With PBEsol+DMFT at 600 K with a fixed double counting, we obtain for orthorhombic C4 Nb1 Ti3 (space group Cmmm) a share of the density of states projected onto magnetic ions at the poorer gap edge in dynamical mean-field theory (0 if there is no gap or a wide band sets it) of 0.00 % and an electronic heat capacity coefficient by DMFT of 4.8 mJ/(mol K²). With r2SCAN meta-GGA, we obtain for cubic plutonium arsenide (PuAs) (space group Pm-3m) an energy above the ground-state hull of 246 meV per atom, a cohesion energy of 4.22 eV per atom, a density of states at the Fermi energy of 0.76 per eV per atom, a Sommerfeld parameter γ from the bare DOS at EF of 3.58 mJ/(mol K²), a mass density of 11.55 g cm⁻³ and a ΔEf with SOC of -1.116 eV per atom. When PuAs (NaCl type, Fm-3m) is measured, the density is 10.39 g/cm³ (X-ray density, X-ray diffraction). With r2SCAN meta-GGA, we obtain for orthorhombic Ni2 Pt3 Ta3 (space group Immm) an energy above the ground-state hull of 85 meV per atom, a cohesion energy of 6.81 eV per atom, a density of states at the Fermi energy of 0.80 per eV per atom, a Sommerfeld parameter γ from the bare DOS at EF of 15.12 mJ/(mol K²), a mass density of 17.49 g cm⁻³ and a ΔEf with SOC of -0.528 eV per atom. With r2SCAN+rVV10, we obtain for amorphous (Al2O3)0.285(HfO2)0.54(Nb2O5)0.175 (remark: a learned potential made the glass) a lattice vibrational entropy at room temperature of 2.08 k_B per atom and a zero point energy EZP of 77.1 meV per atom. Calculations on orthorhombic Ni14 Pt1 Sn1 (space group Amm2) with r2SCAN meta-GGA yield an energy above the ground-state hull of 94 meV per atom, a cohesion energy of 4.61 eV per atom, a density of states at the Fermi energy of 0.97 per eV per atom, a Sommerfeld parameter γ from the bare DOS at EF of 36.8 mJ/(mol K²), a mass density of 10.21 g cm⁻³ and a ΔEf with SOC of 0.019 eV per atom. Calculations on hexagonal Ca1 Ni1 Si2 (space group P6_3/mmc) with r2SCAN meta-GGA yield an energy above the ground-state hull of 14 meV per atom, a cohesion energy of 4.62 eV per atom, a density of states at the Fermi energy of 0.30 per eV per atom, a Sommerfeld parameter γ from the bare DOS at EF of 2.84 mJ/(mol K²) and a mass density of 3.73 g cm⁻³. With r2SCAN meta-GGA, we obtain for orthorhombic Ir1 Ni3 (space group Pmmn) an energy above the ground-state hull of 36 meV per atom, a cohesion energy of 5.25 eV per atom, a density of states at the Fermi energy of 1.08 per eV per atom, a Sommerfeld parameter γ from the bare DOS at EF of 10.20 mJ/(mol K²), a mass density of 13.16 g cm⁻³ and a ΔEf with SOC of 0.019 eV per atom. Calculations on rhombohedral Co8 Ti1 Y3 (space group R3m) with PBEsol+DMFT yield a linear specific heat coefficient γ of 45.98 mJ/(mol K²). With r2SCAN meta-GGA, we obtain for Ca8MgZn2 (space group C2/m) an energy above the ground-state hull of 42 meV per atom, a cohesion energy of 2.01 eV per atom, a density of states at the Fermi energy of 0.75 per eV per atom, a Sommerfeld parameter γ from the bare DOS at EF of 19.6 mJ/(mol K²) and a mass density of 2.07 g cm⁻³. With r2SCAN meta-GGA, we obtain for monoclinic Eu3 O16 Po1 S4 (space group Pm) an energy above the ground-state hull of 76 meV per atom, a cohesion energy of 4.76 eV per atom, a density of states at the Fermi energy of 0.64 per eV per atom, a Sommerfeld parameter γ from the bare DOS at EF of 36.0 mJ/(mol K²) and a mass density of 4.94 g cm⁻³. Calculations on hexagonal La2O3 (space group P-3m1) with r2SCAN, harmonic yield an edge wavenumber ratio ν_high/ν_low for the first gap in the r2SCAN lattice vibration spectrum (1 in the absence of a gap) of 1, a r2SCAN ZPE of 47.0 meV per atom and a r2SCAN phonon entropy Sph(298 K) of 132.0 J/(mol K). In experiments on it, the standard entropy is 127.3 J/(mol K) (hexagonal, 298.15 K). With r2SCAN+rVV10, we obtain for monoclinic La6 S2 Sb1 Te3 (space group C2/m) an energy above the ground-state hull of 33 meV per atom, a cohesion energy of 5.47 eV per atom, a density of states at the Fermi energy of 0.48 per eV per atom, a Sommerfeld parameter γ from the bare DOS at EF of 13.4 mJ/(mol K²), a mass density of 6.26 g cm⁻³ and a ΔEf with SOC of -1.979 eV per atom.